DFT results

Calculations on Y6Ir5 [Immm] with DFT (r2SCAN) (remark: metallic, and in good metals electrons carry most of the heat) yield a bulk modulus divided by modulus of rigidity of 2.46, a longitudinal sound velocity v_L of 4.15 km/s, a transverse sound velocity of 2.13 km/s, a mean sound velocity v_m of 2.38 km/s, a T_Debye of 255 K and a κ_L,min of 0.60 W/mK. With r2SCAN+rVV10, we obtain for orthorhombic Sr4P2O [Cmce] an average QTAIM charge of Sr of 1.43 e, an average QTAIM charge of P of -2.09 e and an average QTAIM charge of O of -1.53 e. With DFT (PBEsol), we obtain for rhombohedral YSiO [R-3m] a bulk modulus of 113 GPa. With DFT (r2SCAN), we obtain for trigonal Ba2MgSn6 [P-3m1] a reflectivity (450 nm) of 58 %, a reflectivity (550 nm) of 60 %, a reflectivity (633 nm) of 59 % and a reflectivity (650 nm) of 59 %.